Computed values

| formula | space group | case | theory | elastic strain energy [meV atom⁻¹] | average of the two in-plane principal stresses (tension taken as positive) [GPa] |
|---|---|---|---|---|---|
| orthorhombic tridymite (silicon(IV) oxide) | C2221 | (001) biaxial strain, ε = -0.75% | non-SCC DFTB (tight binding) | 0.356 | -0.547 |